Formula; Space group; Method; Single-particle level of the hole polaron measured from the VBM [eV]; Hole self-trapping energy [eV]
monoclinic InTaO₄; C2/m; r2SCAN; 1.85; 0.691
tetragonal Mg₃ZnS₄; I4̄2m; r2SCAN; 0.66; 0.01